{"compound": "orthorhombic Ba2SmInSe5", "space_group": "#36", "system": "on the r2SCAN+rVV10 structure", "method": "G0W0 and the Wannier-Mott model, for the lowest exciton, which may be dark or indirect", "remark": "with the binding by the Wannier–Mott model; 4f levels left out", "calculated optical gap [eV]": 2.37}
{"compound": "rhombohedral RbTbSe2", "space_group": "#166", "system": "on the r2SCAN+rVV10 structure", "method": "G0W0 and the Bethe-Salpeter equation, for the lowest exciton, which may be dark or indirect", "remark": "estimated for the indirect exciton, with the direct one at 3.93 eV; 4f levels left out", "calculated optical gap [eV]": 3.16}